r2SCAN shifted to the HSE06 gap predicts that Ca<sub>4</sub>Al<sub>6</sub>O<sub>12</sub>(SO<sub>4</sub>) (I-4) has a direct absorption edge (α = 1 μm⁻¹) of 6.98 eV, a calculated absorption onset energy minus bandgap of 0.75 eV, a direct absorption edge (α = 10 μm⁻¹) of 7.69 eV, an α at 589 nm (direct transitions only) of 0.00 per μm and an ideal solar cell efficiency for a 0.5 μm thick absorber with direct absorption only of 0.0 %.
r2SCAN+rVV10 shifted to the HSE06 gap predicts that C17H14FeO3 (P-1) has a direct absorption edge (α = 1 μm⁻¹) of 3.30 eV, a calculated absorption onset energy minus bandgap of 0.05 eV, a direct absorption edge (α = 10 μm⁻¹) of 3.36 eV, an α at 589 nm (direct transitions only) of 0.00 per μm and an ideal solar cell efficiency for a 0.5 μm thick absorber with direct absorption only of 2.0 %.
r2SCAN shifted to the HSE06 gap gives alpha-KYbW<sub>2</sub>O<sub>8</sub> a direct absorption edge (α = 1 μm⁻¹) of 4.74 eV, a calculated absorption onset energy minus bandgap of 0.01 eV, a direct absorption edge (α = 10 μm⁻¹) of 7.95 eV, an α at 589 nm (direct transitions only) of 0.00 per μm and an ideal solar cell efficiency for a 0.5 μm thick absorber with direct absorption only of 0.0 %.
r2SCAN shifted to the HSE06 gap predicts that GaSbO<sub>4</sub> (Cmmm) has a direct absorption edge (α = 1 μm⁻¹) of 3.80 eV, a calculated absorption onset energy minus bandgap of 0.75 eV, a direct absorption edge (α = 10 μm⁻¹) of 5.02 eV, an α at 589 nm (direct transitions only) of 0.00 per μm and an ideal solar cell efficiency for a 0.5 μm thick absorber with direct absorption only of 0.3 %.
r2SCAN shifted to the HSE06 gap predicts that CaAgP3O9 (P-1) has a direct absorption edge (α = 1 μm⁻¹) of 5.87 eV, a calculated absorption onset energy minus bandgap of 0.81 eV, a direct absorption edge (α = 10 μm⁻¹) of 7.87 eV, an α at 589 nm (direct transitions only) of 0.00 per μm and an ideal solar cell efficiency for a 0.5 μm thick absorber with direct absorption only of 0.0 %.
r2SCAN+U shifted to the HSE06 gap gives lead vanadium oxide (Pb<sub>2</sub>V<sub>5</sub>O<sub>12</sub>) (P2/c) a direct absorption edge (α = 1 μm⁻¹) of 3.39 eV, a calculated absorption onset energy minus bandgap of 0.05 eV, a direct absorption edge (α = 10 μm⁻¹) of 5.01 eV, an α at 589 nm (direct transitions only) of 0.00 per μm and an ideal solar cell efficiency for a 0.5 μm thick absorber with direct absorption only of 1.8 %.
r2SCAN shifted to the HSE06 gap gives Na<sub>2</sub>HI (P4/nmm) a direct absorption edge (α = 1 μm⁻¹) of 5.05 eV, a calculated absorption onset energy minus bandgap of 0.08 eV, a direct absorption edge (α = 10 μm⁻¹) of 5.38 eV, an α at 589 nm (direct transitions only) of 0.00 per μm and an ideal solar cell efficiency for a 0.5 μm thick absorber with direct absorption only of 0.0 %.
r2SCAN shifted to the HSE06 gap gives RbTh<sub>2</sub>(PO<sub>4</sub>)<sub>3</sub> (C2/c) a direct absorption edge (α = 1 μm⁻¹) of 7.12 eV, a calculated absorption onset energy minus bandgap of 0.15 eV, a direct absorption edge (α = 10 μm⁻¹) of 7.41 eV, an α at 589 nm (direct transitions only) of 0.00 per μm and an ideal solar cell efficiency for a 0.5 μm thick absorber with direct absorption only of 0.0 %.
r2SCAN+rVV10 shifted to the HSE06 gap gives C<sub>8</sub>H<sub>14</sub>CdCl<sub>2</sub>N<sub>6</sub>O<sub>2</sub> (P-1) a direct absorption edge (α = 1 μm⁻¹) of 5.54 eV, a calculated absorption onset energy minus bandgap of 0.18 eV, a direct absorption edge (α = 10 μm⁻¹) of 5.65 eV, an α at 589 nm (direct transitions only) of 0.00 per μm and an ideal solar cell efficiency for a 0.5 μm thick absorber with direct absorption only of 0.0 %.
r2SCAN+U shifted to the HSE06 gap predicts that FeOF (P21/c) has a direct absorption edge (α = 1 μm⁻¹) of 3.82 eV, a calculated absorption onset energy minus bandgap of 0.16 eV, a direct absorption edge (α = 10 μm⁻¹) of 4.06 eV, an α at 589 nm (direct transitions only) of 0.00 per μm and an ideal solar cell efficiency for a 0.5 μm thick absorber with direct absorption only of 0.3 %.
r2SCAN shifted to the HSE06 gap gives K3Ga2(PO4)3 (Pna21) a direct absorption edge (α = 1 μm⁻¹) of 7.15 eV, a calculated absorption onset energy minus bandgap of 1.37 eV, a direct absorption edge (α = 10 μm⁻¹) of 7.91 eV, an α at 589 nm (direct transitions only) of 0.00 per μm and an ideal solar cell efficiency for a 0.5 μm thick absorber with direct absorption only of 0.0 %.
r2SCAN shifted to the HSE06 gap predicts that CdAlBO4 (I-4) has a direct absorption edge (α = 1 μm⁻¹) of 5.41 eV, a calculated absorption onset energy minus bandgap of 0.56 eV, a direct absorption edge (α = 10 μm⁻¹) of 6.16 eV, an α at 589 nm (direct transitions only) of 0.00 per μm and an ideal solar cell efficiency for a 0.5 μm thick absorber with direct absorption only of 0.0 %.
r2SCAN shifted to the HSE06 gap predicts that KZr<sub>2</sub>(AsO<sub>4</sub>)<sub>3</sub> (R-3c) has a direct absorption edge (α = 1 μm⁻¹) of 6.55 eV, a calculated absorption onset energy minus bandgap of 0.27 eV, a direct absorption edge (α = 10 μm⁻¹) of 6.80 eV, an α at 589 nm (direct transitions only) of 0.00 per μm and an ideal solar cell efficiency for a 0.5 μm thick absorber with direct absorption only of 0.0 %.
r2SCAN shifted to the HSE06 gap predicts that scheelite-type NaIO<sub>4</sub> has a direct absorption edge (α = 1 μm⁻¹) of 3.96 eV, a calculated absorption onset energy minus bandgap of 0.05 eV, a direct absorption edge (α = 10 μm⁻¹) of 4.57 eV, an α at 589 nm (direct transitions only) of 0.00 per μm and an ideal solar cell efficiency for a 0.5 μm thick absorber with direct absorption only of 0.0 %.
r2SCAN+rVV10 shifted to the HSE06 gap predicts that C<sub>10</sub>H<sub>14</sub>Cl<sub>2</sub>F<sub>5</sub>N<sub>3</sub>Ti (C2/c) has a direct absorption edge (α = 1 μm⁻¹) of 4.10 eV, a calculated absorption onset energy minus bandgap of 0.84 eV, a direct absorption edge (α = 10 μm⁻¹) of 4.12 eV, an α at 589 nm (direct transitions only) of 0.00 per μm and an ideal solar cell efficiency for a 0.5 μm thick absorber with direct absorption only of 0.1 %.
r2SCAN shifted to the HSE06 gap gives K<sub>2</sub>ZnGeO<sub>4</sub> (Pca2<sub>1</sub>) a direct absorption edge (α = 1 μm⁻¹) of 4.94 eV, a calculated absorption onset energy minus bandgap of 0.12 eV, a direct absorption edge (α = 10 μm⁻¹) of 5.53 eV, an α at 589 nm (direct transitions only) of 0.00 per μm and an ideal solar cell efficiency for a 0.5 μm thick absorber with direct absorption only of 0.0 %.
r2SCAN+U shifted to the HSE06 gap predicts that K<sub>2</sub>Mn(SO<sub>4</sub>)<sub>2</sub>·2H<sub>2</sub>O (P-1) has a direct absorption edge (α = 1 μm⁻¹) of 6.73 eV, a calculated absorption onset energy minus bandgap of 0.83 eV, a direct absorption edge (α = 10 μm⁻¹) of 7.63 eV, an α at 589 nm (direct transitions only) of 0.00 per μm and an ideal solar cell efficiency for a 0.5 μm thick absorber with direct absorption only of 0.0 %.
r2SCAN shifted to the HSE06 gap gives CdSiN<sub>2</sub> (I-42d) a direct absorption edge (α = 1 μm⁻¹) of 3.67 eV, a calculated absorption onset energy minus bandgap of 0.66 eV, a direct absorption edge (α = 10 μm⁻¹) of 4.54 eV, an α at 589 nm (direct transitions only) of 0.00 per μm and an ideal solar cell efficiency for a 0.5 μm thick absorber with direct absorption only of 0.5 %.
r2SCAN shifted to the HSE06 gap + spin-orbit coupling gives sodium lead hafnium oxide (Na<sub>2</sub>PbHf<sub>3</sub>O<sub>8</sub>) (R3m) a direct absorption edge (α = 1 μm⁻¹) of 4.60 eV, a calculated absorption onset energy minus bandgap of 0.18 eV, a direct absorption edge (α = 10 μm⁻¹) of 4.69 eV, an α at 589 nm (direct transitions only) of 0.00 per μm and an ideal solar cell efficiency for a 0.5 μm thick absorber with direct absorption only of 0.0 %.
r2SCAN shifted to the HSE06 gap predicts that KTP-type KSnO(PO<sub>4</sub>) has a direct absorption edge (α = 1 μm⁻¹) of 5.82 eV, a calculated absorption onset energy minus bandgap of 0.64 eV, a direct absorption edge (α = 10 μm⁻¹) of 6.70 eV, an α at 589 nm (direct transitions only) of 0.00 per μm and an ideal solar cell efficiency for a 0.5 μm thick absorber with direct absorption only of 0.0 %.
r2SCAN+rVV10 shifted to the HSE06 gap predicts that C9H13ClN2O6 (P21) has a direct absorption edge (α = 1 μm⁻¹) of 3.70 eV, a calculated absorption onset energy minus bandgap of 0.01 eV, a direct absorption edge (α = 10 μm⁻¹) of 3.72 eV, an α at 589 nm (direct transitions only) of 0.00 per μm and an ideal solar cell efficiency for a 0.5 μm thick absorber with direct absorption only of 0.6 %.
r2SCAN shifted to the HSE06 gap predicts that strontium gallium oxide (Sr<sub>3</sub>Ga<sub>4</sub>O<sub>9</sub>) (P-1) has a direct absorption edge (α = 1 μm⁻¹) of 4.82 eV, a calculated absorption onset energy minus bandgap of 0.18 eV, a direct absorption edge (α = 10 μm⁻¹) of 5.53 eV, an α at 589 nm (direct transitions only) of 0.00 per μm and an ideal solar cell efficiency for a 0.5 μm thick absorber with direct absorption only of 0.0 %.
r2SCAN shifted to the HSE06 gap predicts that potassium bismuth mercury fluoride (KBiHgF<sub>6</sub>) (P-31c) has a direct absorption edge (α = 1 μm⁻¹) of 5.05 eV, a calculated absorption onset energy minus bandgap of 0.06 eV, a direct absorption edge (α = 10 μm⁻¹) of 5.06 eV, an α at 589 nm (direct transitions only) of 0.00 per μm and an ideal solar cell efficiency for a 0.5 μm thick absorber with direct absorption only of 0.0 %.
r2SCAN+rVV10 shifted to the HSE06 gap predicts that ordered Cs<sub>0.5</sub>Li<sub>0.5</sub>HgBr<sub>3</sub> (R-3) has a direct absorption edge (α = 1 μm⁻¹) of 3.62 eV, a calculated absorption onset energy minus bandgap of 0.42 eV, a direct absorption edge (α = 10 μm⁻¹) of 3.92 eV, an α at 589 nm (direct transitions only) of 0.00 per μm and an ideal solar cell efficiency for a 0.5 μm thick absorber with direct absorption only of 1.1 %.